First-principles data

Task: estimate the r²SCAN+rVV10 result for the (10-10) Cs2PtSn3 surface (space group P-62m).
Answer: surface energy 0.27 J/m²

Q: What does r²SCAN+rVV10 give for Bi3AmS6 (space group P21/m)?
A: The states at Fermi level with spin-orbit coupling is 0.31 per eV per atom.

Task: estimate the hybrid DFT (HSE06) result for RhSCl (space group P-3m1).
Answer: theoretical least direct gap 2.46 eV

Q: What does DFT (r2SCAN) give for Dy3Pt2Ga9 (space group Immm)?
A: The mean Bader basin volume (Dy) is 16.9 Å³, the mean Bader basin volume (Pt) is 23.1 Å³ and the mean Bader basin volume (Ga) is 17.5 Å³.

Q: What does r²SCAN+rVV10 give for LiPbCl3 (space group Cmcm)?
A: The shear modulus is 19 GPa and the Young's modulus is 48 GPa.

Task: estimate the DFT (r2SCAN) result for Ce2WC2 (space group P42/mnm).
Answer: formation energy -0.35 eV per atom

Task: estimate the DFT (r2SCAN) result for Sr2NiRh4As3 (space group P-4m2).
Answer: field gradient Vzz (Sr) -0.70 ×10²¹ V/m², field gradient's asymmetry (Sr) 0.86, quadrupole coupling size (Sr) 5.18 MHz, highest NQR line (Sr) 0.809 MHz, field gradient Vzz (Ni) 2.51 ×10²¹ V/m² and field gradient's asymmetry (Ni) 0.00

Task: estimate the DFT (r2SCAN) result for TaNi12Ge3 (space group P4/mmm).
Answer: bulk modulus 220 GPa

Q: What does r²SCAN+rVV10 shifted to the HSE06 gap give for Rb3Bi3ZrS8 (space group R-3m)?
A: The refractive index at 589 nm (across c) is 3.13 and the refractive index at 589 nm (along c) is 2.54.

Task: estimate the PBEsol+U result for Mg2CdZn2Se5 (space group Imm2).
Answer: theoretical smallest direct gap 1.482 eV

Task: estimate the hybrid DFT (HSE06) result for Ti2TaO6 (space group C2/m).
Answer: theoretical least direct gap 1.44 eV and theoretical band gap with spin-orbit coupling 1.41 eV

Task: estimate the DFT (r2SCAN) result for AuIn (space group Pnma).
Answer: resistivity times mean free path along worst axis 15.4 ×10⁻¹⁶ Ω m²